Computed values

r2SCAN predicts that V5CdK4O15Cl [P4] has a cell volume V (Z = 1) of 441.0 Å³.

LDA gives GaGe2Sb [I-42d] a unit cell volume of 400.9 Å³ and a number of atoms in the cell of 16.

r2SCAN+rVV10 gives rock-salt PbTe [Fm-3m] a unit-cell volume of 273.5 Å³, a number of atoms in the cell of 8 and a volume per atom of 34.19 Å³.

r2SCAN gives HgBa4 [I4/m] a cell volume V (10 atoms) of 524.4 Å³ and a volume per atom of 52.44 Å³.

r2SCAN gives YNiCuIn [F-43m] a unit cell volume (16 atoms) of 278.9 Å³ and a volume per atom of 17.43 Å³.

r2SCAN gives Ta3HfN4 [Pm-3m] a unit cell volume of 86.72 Å³ and a number of formula units Z of 1.

LDA gives MgCaSe2 [R3m] a unit cell volume (hexagonal axes) of 265.2 Å³ and a number of formula units Z of 3.

SevenNet-0 (machine-learned potential) predicts that GaAgMg2SeO3 [Cm] has a volume of the conventional unit cell (16 atoms) of 248.5 Å³.

PBEsol gives rhombohedral TaAgO3 [R3c] a unit cell volume (hexagonal axes) of 358.5 Å³ and a number of formula units Z of 6.

r2SCAN+rVV10 predicts that ZnPbK2Cl6 [R-3] has a unit cell volume (hexagonal axes) of 819.3 Å³, a number of atoms in the cell of 30 and a volume per atom of 27.31 Å³.

r2SCAN+rVV10 predicts that Ru3Ti3SiP2 [P-62m] has a conventional cell volume of 123.8 Å³ and a number of formula units Z of 1.

HSE06+D3 gives C2H5N3O3 [Cc] a cell volume (52 atoms) of 432.2 Å³.

PBE gives ordered Al1.5Ga0.5O3 [R-3] a unit cell volume (hexagonal axes, 60 atoms) of 542.6 Å³ and a volume per atom of 9.044 Å³.

r2SCAN gives In3Bi2TlS9 [P2_1/m] a unit cell volume (Z = 2) of 738.0 Å³.

HSE06 predicts that Zr2HfN4 [Cmcm] has a unit-cell volume (Z = 4) of 337.1 Å³ and a volume per atom of 12.04 Å³.

PBEsol gives Mg4S2SeTe [P3m1] a unit-cell volume of 206.7 Å³ and a number of atoms in the cell of 8.

r2SCAN gives Nb2Mo3 [I4/mmm] a volume of the unit cell of 165.0 Å³ and a number of formula units Z of 2.

PBE+D3(BJ) predicts that ordered HfS1.5Se0.5 [P3m1] has a unit cell volume (12 atoms) of 270.2 Å³ and a volume per atom of 22.52 Å³.

r2SCAN+rVV10 predicts that W2SnZrN6 [P-3] has a cell volume of 277.0 Å³, a number of atoms in the cell of 20 and a volume per atom of 13.85 Å³.

r2SCAN+U predicts that CaCu2O2 [I41/amd] has a cell volume V of 259.2 Å³, a number of formula units Z of 4 and a volume per atom of 12.96 Å³.

PBE gives ordered Ga0.5Al0.5Sb [P3m1] a unit cell volume of 120.5 Å³ and a number of atoms in the cell of 4.

r2SCAN predicts that Ti4PtN3 [P6_3/mmc] has a conventional cell volume of 177.3 Å³, a number of atoms in the cell of 16 and a volume per atom of 11.08 Å³.

r2SCAN predicts that Bi2YO4Br [P4/mmm] has a unit cell volume (8 atoms) of 139.4 Å³.

r2SCAN predicts that YTlO3 [P-3c1] has a unit cell volume of 447.9 Å³, a number of atoms in the cell of 30 and a volume per atom of 14.93 Å³.

PET-OMat-S (machine-learned potential) predicts that CdCo3O4 [R3m] (remark: not the ground state) has a unit cell volume (hexagonal axes) of 320.2 Å³ and a number of atoms in the cell of 24.

r2SCAN predicts that Mg2HfO4 [C2/m] has a volume of the unit cell of 178.5 Å³ and a number of atoms in the cell of 14.

r2SCAN+rVV10 predicts that Hg2Pd3 [I4/mmm] has a volume of the unit cell of 166.7 Å³ and a number of formula units Z of 2.

r2SCAN+rVV10 gives CsPd2Bi [Pmmn] a conventional cell volume (8 atoms) of 239.9 Å³ and a volume per atom of 29.99 Å³.

r2SCAN gives Cr3K4O6Cl7 [P-1] a cell volume V (Z = 1) of 503.8 Å³.

r2SCAN gives InPd5 [Cmmm] a cell volume (Z = 2) of 187.1 Å³.

PET-OMat-S (machine-learned potential) predicts that Al2Ir3Y [P6/mmm] has a cell volume of 102.9 Å³ and a number of atoms in the cell of 6.

MACE-MPA-0 (machine-learned potential) gives ScYO4 [Cm] a unit-cell volume (12 atoms) of 145.4 Å³ and a volume per atom of 12.11 Å³.